DFT results

intermetallic NiYb (space group Pnma) | PET-OMat-S (machine-learned potential) (remark: doubtful: it relaxed to a cell whose proportions differ from the given one's by over 8%) | cell volume (Z = 4) 150.0 Å³
NaLiCaI4 (space group P4122) | DFT (r2SCAN) | cell volume V (Z = 4) 1046 Å³
BaCa2Mg (space group Fm-3m) | DFT-PBEsol | cell volume V (16 atoms) 589.8 Å³
WMgLaTlO6 (space group P2_1/m) | hybrid DFT (HSE06) | cell volume 257.2 Å³ | number of formula units Z 2
RuSeS (space group P2_13) | DFT (r2SCAN) | unit cell volume (12 atoms) 195.4 Å³
ZnCu2Sr2O2Se2 (space group I4/mmm) | r2SCAN+D3(BJ)-ATM | unit cell volume 298.2 Å³ | number of atoms in the cell 18 | volume per atom 16.56 Å³
Zr2Ba2Ge3O12 (space group R-3) | DFT-PBEsol | unit cell volume (hexagonal axes) 690.2 Å³ | number of atoms in the cell 57
ZrTiS4 (space group I-4m2) | PET-OMAD-S (machine-learned potential) | unit cell volume 252.3 Å³ | number of atoms in the cell 12
Zn3SnMg2S3Se3 (space group P31m) | PET-OMat-S+D3(BJ) (machine-learned potential) | volume of the conventional unit cell 285.0 Å³ | number of atoms in the cell 12
Ni4SiTi3 (space group Pm) | PET-OMat-S (machine-learned potential) | conventional cell volume 103.9 Å³ | number of atoms in the cell 8
intermetallic Cu6InSn (space group P-6m2) | MACE-MPA-0 (machine-learned potential) | volume of the conventional unit cell 115.4 Å³ | number of atoms in the cell 8 | volume per atom 14.43 Å³
Heusler Co2NbAl (space group Fm-3m) | r2SCAN+rVV10 | cell volume V (16 atoms) 207.5 Å³